Calculated properties

compound, space group, theory, distance to the next valence band [eV]
LiPr(CO3)2, C2/c, DFT (r2SCAN), 0.01
C21H19N3O4, P1, r2SCAN+rVV10, 0.16
Ba7Sc6Al2O19, P6_3/mmc, DFT (r2SCAN), 0.00
RbLaTiS4, P2_1/m, r2SCAN+rVV10, 0.04
NH4CH2NS2, Pca21, r2SCAN+rVV10, 0.00
Pb4TiO6, Cc, DFT (r2SCAN), 0.15
CsNaZnCl4, P2_1/m, r2SCAN+rVV10, 0.11
C2H12BI3N2, P2_1/m, r2SCAN+rVV10, 0.00